r2SCAN gives SrRhCuGe2 (I-4m2) an electron occupation of the 4d subshell per rhodium atom of 8.5, an occupied Rh 4d band centre relative to E$_{F}$ of -2.64 eV, an electron occupation of the 3d subshell per copper atom of 9.7, an occupied Cu 3d band centre relative to E$_{F}$ of -3.43 eV, an electron occupation of the 4s subshell per germanium atom of 1.5 and an occupied Ge 4s band centre relative to E$_{F}$ of -8.91 eV.

r2SCAN+rVV10 predicts that C$_{16}$H$_{12}$N$_{6}$O$_{6}$ (P2$_{1}$/c, monoclinic) has an electron occupation of the 2p subshell per nitrogen atom of 3.3 and an occupied N 2p band center relative to the valence band maximum of -4.57 eV.

r2SCAN predicts that Ca2 Ga6 Pd1 (C2/m, monoclinic) has an electron occupation of the 4d subshell per palladium atom of 9.3, an occupied Pd 4d band centre relative to E$_{F}$ of -3.66 eV, an electron occupation of the 4s subshell per gallium atom of 1.2, an occupied Ga 4s band centre relative to E$_{F}$ of -6.21 eV, an electron occupation of the 4p subshell per gallium atom of 2.3 and an occupied Ga 4p band centre relative to E$_{F}$ of -3.33 eV.

r2SCAN predicts that Fe4 Nb1 Zr5 (P4/mmm, tetragonal) has an electron occupation of the 4d subshell per zirconium atom of 3.2, an occupied Zr 4d band centre relative to E$_{F}$ of -1.98 eV, an electron occupation of the 4d subshell per niobium atom of 4.3, an occupied Nb 4d band centre relative to E$_{F}$ of -1.52 eV, an electron occupation of the 3d subshell per iron atom of 6.9 and an occupied Fe 3d band centre relative to E$_{F}$ of -1.59 eV.

r2SCAN+rVV10 gives C$_{6}$H$_{5}$Ag$_{2}$BrO$_{5}$S (P2$_{1}$/c, monoclinic) an electron occupation of the 4d subshell per silver atom of 9.9, an occupied Ag 4d band center relative to the valence band maximum of -2.39 eV, an electron occupation of the 1s subshell per hydrogen atom of 0.5, an occupied H 1s band center relative to the valence band maximum of -7.18 eV, an electron occupation of the 2p subshell per carbon atom of 2.6 and an occupied C 2p band center relative to the valence band maximum of -5.53 eV.

r2SCAN predicts that Eu3 In2 O7 (Cmc2$_{1}$, orthorhombic) has an electron occupation of the 5d subshell per europium atom of 1.1, an occupied Eu 5d band centre relative to E$_{F}$ of -3.75 eV, an electron occupation of the 4f subshell per europium atom of 6.4, an occupied Eu 4f band centre relative to E$_{F}$ of -0.92 eV, an electron occupation of the 5s subshell per indium atom of 0.5 and an occupied In 5s band centre relative to E$_{F}$ of -6.27 eV.

r2SCAN predicts that Ba3 In2 Ir1 (C2/c, monoclinic) has an electron occupation of the 5p subshell per barium atom of 6.0, an occupied Ba 5p band centre relative to E$_{F}$ of -14.12 eV, an electron occupation of the 5d subshell per iridium atom of 8.5, an occupied Ir 5d band centre relative to E$_{F}$ of -1.98 eV, an electron occupation of the 5s subshell per indium atom of 1.4 and an occupied In 5s band centre relative to E$_{F}$ of -5.53 eV.

r2SCAN predicts that Ga1 Na1 O4 Si1 (P6$_{3}$, hexagonal) has an electron occupation of the 4s subshell per gallium atom of 0.5, an occupied Ga 4s band center relative to the valence band maximum of -5.94 eV, an electron occupation of the 4p subshell per gallium atom of 0.8, an occupied Ga 4p band center relative to the valence band maximum of -3.45 eV, an electron occupation of the 3p subshell per silicon atom of 0.9 and an occupied Si 3p band center relative to the valence band maximum of -3.55 eV.

r2SCAN+rVV10 predicts that La3N2Cl3 (Cmcm) has an electron occupation of the 5d subshell per lanthanum atom of 1.5, an occupied La 5d band center relative to the valence band maximum of -2.53 eV, an electron occupation of the 4f subshell per lanthanum atom of 0.3, an occupied La 4f band center relative to the valence band maximum of -1.29 eV, an electron occupation of the 2p subshell per nitrogen atom of 3.8 and an occupied N 2p band center relative to the valence band maximum of -1.00 eV.

r2SCAN predicts that In1 Pt4 Sc2 Si1 (Amm2, orthorhombic) has an electron occupation of the 3d subshell per scandium atom of 1.8, an occupied Sc 3d band centre relative to E$_{F}$ of -2.64 eV, an electron occupation of the 5d subshell per platinum atom of 9.0, an occupied Pt 5d band centre relative to E$_{F}$ of -3.62 eV, an electron occupation of the 5s subshell per indium atom of 1.2 and an occupied In 5s band centre relative to E$_{F}$ of -6.47 eV.

r2SCAN+rVV10 predicts that Bi1 Cl6 Cs2 Na1 (R$\bar{3}$, rhombohedral) has an electron occupation of the 5p subshell per cesium atom of 6.0, an occupied Cs 5p band center relative to the valence band maximum of -6.43 eV, an electron occupation of the 6s subshell per bismuth atom of 2.0, an occupied Bi 6s band center relative to the valence band maximum of -8.62 eV, an electron occupation of the 6p subshell per bismuth atom of 1.8 and an electron occupation of the 3p subshell per chlorine atom of 5.6.

r2SCAN+rVV10 gives C$_{16}$H$_{15}$N (P2$_{1}$, monoclinic) an electron occupation of the 2p subshell per carbon atom of 2.8, an occupied C 2p band center relative to the valence band maximum of -5.17 eV, an electron occupation of the 1s subshell per hydrogen atom of 0.7, an occupied H 1s band center relative to the valence band maximum of -6.01 eV, an electron occupation of the 2p subshell per nitrogen atom of 3.5 and an occupied N 2p band center relative to the valence band maximum of -6.17 eV.

r2SCAN predicts that Cu3 Si1 Sr2 (Pmm2, orthorhombic) has an electron occupation of the 3d subshell per copper atom of 9.8, an occupied Cu 3d band centre relative to E$_{F}$ of -2.99 eV, an electron occupation of the 3p subshell per silicon atom of 3.9 and an occupied Si 3p band centre relative to E$_{F}$ of -2.03 eV.

r2SCAN predicts that Bi3 Ga1 Zr5 (P6$_{3}$/mcm, hexagonal) has an electron occupation of the 4d subshell per zirconium atom of 3.3, an occupied Zr 4d band centre relative to E$_{F}$ of -2.12 eV, an electron occupation of the 4s subshell per gallium atom of 1.1, an occupied Ga 4s band centre relative to E$_{F}$ of -6.89 eV, an electron occupation of the 4p subshell per gallium atom of 2.3 and an occupied Ga 4p band centre relative to E$_{F}$ of -2.71 eV.

r2SCAN gives Ni12 Pd2 Si7 (P$\bar{6}$, hexagonal) an electron occupation of the 3d subshell per nickel atom of 8.9, an occupied Ni 3d band centre relative to E$_{F}$ of -2.25 eV, an electron occupation of the 4d subshell per palladium atom of 9.3, an occupied Pd 4d band centre relative to E$_{F}$ of -3.70 eV, an electron occupation of the 3p subshell per silicon atom of 3.0 and an occupied Si 3p band centre relative to E$_{F}$ of -4.86 eV.

r2SCAN+U predicts that Ca2CoZrO6 (P21/c) has an electron occupation of the 3d subshell per cobalt atom of 6.9, an occupied Co 3d band center relative to the valence band maximum of -3.48 eV, an electron occupation of the 4d subshell per zirconium atom of 1.9, an occupied Zr 4d band center relative to the valence band maximum of -3.01 eV, an electron occupation of the 2p subshell per oxygen atom of 5.1 and an occupied O 2p band center relative to the valence band maximum of -2.02 eV.

r2SCAN predicts that La3IrPt2Ga3 (P-62m) has an electron occupation of the 5d subshell per lanthanum atom of 2.1, an occupied La 5d band centre relative to E$_{F}$ of -2.78 eV, an electron occupation of the 4f subshell per lanthanum atom of 0.2, an occupied La 4f band centre relative to E$_{F}$ of -2.11 eV, an electron occupation of the 5d subshell per iridium atom of 8.0 and an occupied Ir 5d band centre relative to E$_{F}$ of -2.57 eV.

r2SCAN+rVV10 predicts that P3 Te4 Y8 Zn1 (R$\bar{3}$m, rhombohedral) has an electron occupation of the 4d subshell per yttrium atom of 2.1, an electron occupation of the 3d subshell per zinc atom of 9.9, an occupied Zn 3d band centre relative to E$_{F}$ of -7.09 eV, an electron occupation of the 3p subshell per phosphorus atom of 4.0, an occupied P 3p band centre relative to E$_{F}$ of -3.18 eV and an electron occupation of the 5s subshell per tellurium atom of 1.6.

r2SCAN+rVV10 predicts that C21H15BrO (Cc) has an electron occupation of the 2p subshell per carbon atom of 2.8, an occupied C 2p band center relative to the valence band maximum of -4.65 eV, an electron occupation of the 1s subshell per hydrogen atom of 0.7, an occupied H 1s band center relative to the valence band maximum of -5.71 eV, an electron occupation of the 2p subshell per oxygen atom of 4.6 and an occupied O 2p band center relative to the valence band maximum of -2.93 eV.

r2SCAN predicts that La1 Lu1 O3 (R$\bar{3}$c, rhombohedral) has an electron occupation of the 4f subshell per lutetium atom of 14, an occupied Lu 4f band center relative to the valence band maximum of -1.52 eV, an electron occupation of the 2p subshell per oxygen atom of 4.9 and an occupied O 2p band center relative to the valence band maximum of -2.14 eV.

r2SCAN gives GaAsO3 (Cm) an electron occupation of the 4p subshell per arsenic atom of 1.7, an occupied As 4p band center relative to the valence band maximum of -3.18 eV, an electron occupation of the 2p subshell per oxygen atom of 4.9 and an occupied O 2p band center relative to the valence band maximum of -2.72 eV.

r2SCAN gives Ge1 La2 (P$\bar{6}$2m, hexagonal) an electron occupation of the 5d subshell per lanthanum atom of 2.1, an occupied La 5d band centre relative to E$_{F}$ of -1.49 eV, an electron occupation of the 4f subshell per lanthanum atom of 0.1, an occupied La 4f band centre relative to E$_{F}$ of -1.08 eV, an electron occupation of the 4s subshell per germanium atom of 1.4 and an occupied Ge 4s band centre relative to E$_{F}$ of -7.82 eV.

r2SCAN predicts that Yb2InGe2 (P4/mbm) has an electron occupation of the 5p subshell per indium atom of 1.9, an occupied In 5p band centre relative to E$_{F}$ of -2.97 eV, an electron occupation of the 4s subshell per germanium atom of 1.2, an occupied Ge 4s band centre relative to E$_{F}$ of -8.62 eV, an electron occupation of the 4p subshell per germanium atom of 2.8 and an occupied Ge 4p band centre relative to E$_{F}$ of -2.70 eV.

r2SCAN gives Cu2 Rh1 Zr3 (Cmmm, orthorhombic) an electron occupation of the 4d subshell per zirconium atom of 3.1, an occupied Zr 4d band centre relative to E$_{F}$ of -2.24 eV, an electron occupation of the 4d subshell per rhodium atom of 8.3, an occupied Rh 4d band centre relative to E$_{F}$ of -3.24 eV, an electron occupation of the 3d subshell per copper atom of 9.6 and an occupied Cu 3d band centre relative to E$_{F}$ of -3.31 eV.

r2SCAN predicts that Co2 Si2 Yb1 (I4/mmm, tetragonal) has an electron occupation of the 5d subshell per ytterbium atom of 2.2, an occupied Yb 5d band centre relative to E$_{F}$ of -4.11 eV, an electron occupation of the 4f subshell per ytterbium atom of 13.6, an occupied Yb 4f band centre relative to E$_{F}$ of -0.74 eV, an electron occupation of the 3d subshell per cobalt atom of 8.0 and an occupied Co 3d band centre relative to E$_{F}$ of -2.09 eV.

r2SCAN+U predicts that Mg3FeAl8Si10O36 (C2) has an electron occupation of the 2p subshell per oxygen atom of 5.2 and an occupied O 2p band center relative to the valence band maximum of -4.38 eV.

r2SCAN predicts that At1 Bi1 Ca1 O2 (I4mm, tetragonal) has an electron occupation of the 6s subshell per bismuth atom of 1.7, an occupied Bi 6s band center relative to the valence band maximum of -9.04 eV, an electron occupation of the 6p subshell per bismuth atom of 1.5, an occupied Bi 6p band center relative to the valence band maximum of -3.86 eV, an electron occupation of the 2p subshell per oxygen atom of 5.1 and an occupied O 2p band center relative to the valence band maximum of -2.75 eV.

r2SCAN gives Al1 Fe2 Ni9 (P4/mmm, tetragonal) an electron occupation of the 3d subshell per iron atom of 6.6, an occupied Fe 3d band centre relative to E$_{F}$ of -3.76 eV, an electron occupation of the 3d subshell per nickel atom of 8.8, an occupied Ni 3d band centre relative to E$_{F}$ of -2.37 eV, an electron occupation of the 3p subshell per aluminum atom of 2.5 and an occupied Al 3p band centre relative to E$_{F}$ of -4.39 eV.

r2SCAN predicts that Co3 Mn4 (R$\bar{3}$, rhombohedral) has an electron occupation of the 3d subshell per manganese atom of 5.7, an occupied Mn 3d band centre relative to E$_{F}$ of -2.36 eV, an electron occupation of the 3d subshell per cobalt atom of 7.9 and an occupied Co 3d band centre relative to E$_{F}$ of -1.79 eV.

r2SCAN predicts that Al4 Mg1 Pd3 Sr2 (P$\bar{4}$m2, tetragonal) has an electron occupation of the 4d subshell per palladium atom of 9.4, an occupied Pd 4d band centre relative to E$_{F}$ of -3.44 eV, an electron occupation of the 3p subshell per aluminum atom of 2.4 and an occupied Al 3p band centre relative to E$_{F}$ of -2.32 eV.

r2SCAN predicts that CeNi5In (P63/mmc) has an electron occupation of the 5s subshell per indium atom of 1.2, an occupied In 5s band centre relative to E$_{F}$ of -6.38 eV, an electron occupation of the 5p subshell per indium atom of 2.3 and an occupied In 5p band centre relative to E$_{F}$ of -3.24 eV.

r2SCAN gives In1 Ni2 Pr2 (P4/mbm, tetragonal) an electron occupation of the 5d subshell per praseodymium atom of 2.4, an occupied Pr 5d band centre relative to E$_{F}$ of -2.10 eV, an electron occupation of the 3d subshell per nickel atom of 8.9, an occupied Ni 3d band centre relative to E$_{F}$ of -1.65 eV, an electron occupation of the 5s subshell per indium atom of 1.2 and an occupied In 5s band centre relative to E$_{F}$ of -5.71 eV.